Simulation summary

compound  space group  system  functional  Sommerfeld coefficient γ [mJ/(mol K²)]
WRu3Al2  P4/mmm  +1% biaxial strain in the (100) plane  PBEsol+DMFT  8.322
Nb4LiAlC2  P-6m2  -  PBEsol+DMFT  11.032